crystal & space group & case & theory & remark & result \\
\hline
CuPtSb$_4$ & P2$_1$/c & - & DFT-r2SCAN & - & copper electric field gradient (V$_{zz}$) -1.15 ×10²¹ V/m²; Cu quadrupolar asymmetry parameter η$_Q$ 0.23; modulus of the copper nuclear quadrupole coupling e²Qq/h 6.13 MHz; position of the highest-frequency peak in the copper NQR spectrum 3.09 MHz \\
Rh$_2$Rb$_3$Br$_9$ & P6$_3$/mmc & - & r2SCAN+rVV10 & - & m* of holes parallel to the (001) plane 6.8 m_0; m$_h$* along c 6.0 m_0 \\
hexagonal BaAgSb (0001) deposited on monoclinic Ta$_2$O$_5$ (100) & - & - & r2SCAN+rVV10 & - & interfacial work of separation 0.641 J/m²; shortest nearest-neighbor distance across the interface 2.72 Å; interface dipole potential -2.89 eV \\
L10 PdMn & P4/mmm & ε_[110] = -1.5%, uniaxial & DFT-r2SCAN & - & average strain perpendicular to the loading direction 0.450 % \\
PtCuAl2 & Fm-3m & - & DFT-r2SCAN & - & color coordinate L* 78; CIE 1976 a* coordinate -2; CIE 1976 b* coordinate 1; chroma in the CIE L*a*b* colour space 2 \\
PbRa$_3$S$_4$ & Pmmm & - & DFT-HSE06 & - & calculated E$_g$ (direct) 2.73 eV; calculated E$_g$^SOC 2.21 eV; calculated direct band gap with SOC 2.25 eV \\
SnAl$_2$GaRhSc$_3$Ge & Ima2 & - & PET-MAD-S 1.6 (machine-learned potential) & - & mean atomic volume 18.4 Å³/atom \\
InCu$_2$Dy & Fm$\bar{3}$m & - & DFT-r2SCAN & - & per-atom electron population of the occupied In(5p) states 2.7; occupied In 5p band center relative to the Fermi level -2.58 eV \\
P4/mmm MnPd(110) on Pnma MoO3(100) & - & - & r2SCAN+rVV10 & - & shortest nearest-neighbor distance across the interface 1.94 Å; interface dipole potential -2.42 eV \\
AlTa$_2$C MAX phase & - & - & DFT-r2SCAN & without LO-TO splitting & maximum zone-center phonon frequency (no LO-TO splitting) 667 cm^-1 \\
BaPtO3 & P63mc & - & DFT-r2SCAN & - & mean atomic volume 15.7 Å³/atom \\
CuBa$_2$O$_2$Br & R$\bar{3}$m & p-type transport & HSE06 with spin–orbit coupling & The holes are so heavy that they may hop rather than move in bands, which the calculation assumes & max. power factor/τ (T = 300 K) 15 ×10¹⁰ W/(m K² s); max. power factor/τ (T = 600 K) 19 ×10¹⁰ W/(m K² s); max. power factor/τ (T = 900 K) 19 ×10¹⁰ W/(m K² s) \\
GaSbO$_4$ & C2/m & - & DFT-PBEsol & - & calculated E$_g$^dir 1.454 eV \\
Ga$_2$IrMgSr$_2$ & Ibam & - & DFT-r2SCAN & - & plasma frequency 2.52 eV; v$_F$,rms 3.35 ×10⁵ m/s; resistivity–mean free path product (ρλ) 28.2 ×10⁻¹⁶ Ω m²; minimum plasma frequency 2.34 eV; maximum plasma energy ħω_p 2.74 eV; resistivity scaling figure of merit ρλ for the best axis 24.3 ×10⁻¹⁶ Ω m² \\
MnCd$_3$Br$_8$ & R$\bar{3}$m & - & r2SCAN+U+rVV10 & - & formation energy relative to the convex hull 3 meV/atom; ρ 5.03 g/cm³ \\
α-Al$_2$O$_3$ & - & Hf on the Al site complexed with Si on the Al site & DFT-HSE06 & - & metastable (+2/+1) charge transition level above the VBM 6.11 eV; metastable (+2/+1) charge transition level below the CBM 2.00 eV; metastable (+1/0) charge transition level above the VBM 4.82 eV; metastable (+1/0) charge transition level below the CBM 3.28 eV; metastable (0/-1) charge transition level above the VBM 7.78 eV; metastable (0/-1) charge transition level below the CBM 0.33 eV \\
CaN$_4$H$_{16}$B$_2$ & C2/m & - & r2SCAN and r2SCAN+rVV10 & - & frequency of the highest polar LO mode 3485 cm^-1 \\
In$_4$SeS$_3$ & Cm & biaxially strained by +1% in the (100) plane, cell otherwise fixed & rVV10 & - & strain energy per atom 1.529 meV/atom; average in-plane normal stress (+ tensile, − compressive) 0.842 GPa \\
Ti4Mn4AlH2 & Cmcm & double counting: fixed, bands: r2scan, kelvin: 600 & r2SCAN+DMFT at 600 K with a fixed double counting & - & magnetic-ion contribution to the states at the poorer edge of the DMFT gap (0 if there is no gap or a wide band sets it) 0.00 % \\
Y2GeTe4 & C2/m & at 300 K & r2SCAN+rVV10 & - & intragrain lattice thermal conductivity along a for a grain size of 100 nm 0.65 W m-1 K-1; lattice thermal conductivity κ$_L$ of an individual 100 nm crystallite along the b axis 0.84 W m-1 K-1; intragranular κ$_{lat}$ along the c axis (grain size 100 nm) 0.61 W m-1 K-1 \\
NbScO$_4$ & C2/m & (001) in-plane biaxial strain of +1.6% & MACE-MPA-0 (machine-learned potential) & without LO-TO splitting & maximum zone-center phonon frequency (no LO-TO splitting) 836 cm^-1 \\
CaVF5 & P21/c & - & r2SCAN+U & - & mean-field ordering temperature 8.5 K; Curie-Weiss temperature θ$_{CW}$ -7.8 K \\
Sr3SnN & C2/m & - & r2SCAN+rVV10 & - & formation energy relative to the convex hull 23 meV/atom; crystal binding energy relative to isolated atoms 3.62 eV per atom; ρ 4.41 g/cm³; formation enthalpy with spin-orbit coupling -0.805 eV per atom \\
Ti$_3$La$_2$Li$_2$O$_{10}$(0 0 1) slab & I4/mmm & half a plane of Li termination above O & DFT-r2SCAN & - & direction-averaged surface stress (tensile positive) -0.3 N/m \\